{"formula": "P63/mmc Pm(0001) contact on P-3m1 SrMg2Sb2(0001)", "xc": "r²SCAN+rVV10 with HSE06 band edges", "remark": "this method failed a lab check: a barrier's change between two metals on one substrate; 4f levels left out", "electron barrier [eV]": 0.38, "hole barrier [eV]": 0.91}
{"formula": "CoSi2 on Si(111), with segregated Ca", "xc": "r²SCAN with HSE06 band edges", "remark": "this method failed its lab check", "electron barrier [eV]": 0.55, "hole barrier [eV]": 0.57}
{"formula": "Pnma PdSi(011) contact on P21/c SrNb2O6(101)", "xc": "r²SCAN+rVV10 with HSE06 band edges", "remark": "this method failed a lab check: a barrier's change between two metals on one substrate", "electron barrier [eV]": 0.24, "hole barrier [eV]": 4.27}
{"formula": "Ti3SiC2 on CdTe(001)", "xc": "r²SCAN with HSE06 band edges", "remark": "this method failed a lab check: a barrier's change between two contacts on one III–V crystal; this method failed a lab check: a barrier's change between two nitrides or other such compounds on Si or Ge", "electron barrier [eV]": 0.64, "hole barrier [eV]": 0.60}
{"formula": "amorphous La0.9Zr0.1O0.94N0.4 on GaN", "xc": "r²SCAN with hybrid band edges", "remark": "a learned potential made the glass; this method failed a lab check: barrier for electrons", "electron barrier [eV]": 0.616}
{"formula": "Fddd TiSi2(111) on P3221 SiO2(01-11)", "xc": "r²SCAN+rVV10 with HSE06 band edges", "remark": "this method failed a lab check: a barrier's change between two metals on one substrate", "electron barrier [eV]": 3.81, "hole barrier [eV]": 4.06}
{"formula": "Fm-3m Ag(100) on Pm-3m BaZrO3(100)", "xc": "r²SCAN+rVV10 with HSE06 band edges", "remark": "this method failed a lab check: a barrier's change between two metals on one substrate", "electron barrier [eV]": 1.31, "hole barrier [eV]": 3.37}
{"formula": "a-Al0.6Si0.4O0.38N0.88 in contact with GaN", "xc": "r²SCAN with hybrid band edges", "remark": "a learned potential made the glass; this method failed a lab check: barrier for electrons", "electron barrier [eV]": 1.89}
{"formula": "Fm-3m Ag(111) contact on Pnma CaH2(100)", "xc": "r²SCAN+rVV10 with HSE06 band edges", "remark": "this method failed a lab check: a barrier's change between two metals on one substrate", "electron barrier [eV]": 1.39, "hole barrier [eV]": 2.74}
{"formula": "NiSi contact on Si(001)", "xc": "r²SCAN with HSE06 band edges", "remark": "this method failed its lab check", "electron barrier [eV]": 0.57, "hole barrier [eV]": 0.55, "lab value": "NiSi on Si: Schottky barrier for electrons = 0.67 eV (n-type, low doping), Schottky barrier for holes = 0.4 eV (p-type, optical barrier height)"}
{"formula": "P63/mmc Ta2AlC(0001) contact on R-3m CaCN2(01-12), fit 2", "xc": "r²SCAN+rVV10 with HSE06 band edges", "remark": "this method failed a lab check: a barrier's change between two metals on one substrate", "electron barrier [eV]": 2.53, "hole barrier [eV]": 2.32}
{"formula": "Fm-3m Co2MnGa(100) contact on R-3m NaInS2(10-14)", "xc": "r²SCAN+rVV10 with HSE06 band edges", "remark": "this method failed a lab check: a barrier's change between two metals on one substrate", "electron barrier [eV]": 0.35, "hole barrier [eV]": 2.45}
{"formula": "Pnma PtSi(101) contact on Ia-3 Lu2O3(110)", "xc": "r²SCAN+rVV10 with HSE06 band edges", "remark": "this method failed a lab check: a barrier's change between two metals on one substrate", "electron barrier [eV]": 2.82, "hole barrier [eV]": 2.90}
{"formula": "P63/mmc Ta2GaC(0001) contact on R-3c GaF3(01-12)", "xc": "r²SCAN+rVV10 with HSE06 band edges", "remark": "this method failed a lab check: a barrier's change between two metals on one substrate", "electron barrier [eV]": 1.16, "hole barrier [eV]": 6.60}
{"formula": "HfMo2 on Ge(111)", "xc": "r²SCAN with HSE06 band edges", "remark": "this method failed its lab check", "electron barrier [eV]": 0.43, "hole barrier [eV]": 0.22}
{"formula": "Pm-3m LaPd3(100) on Fm-3m KBr(100)", "xc": "r²SCAN+rVV10 with HSE06 band edges", "remark": "this method failed a lab check: a barrier's change between two metals on one substrate", "electron barrier [eV]": 2.01, "hole barrier [eV]": 3.51}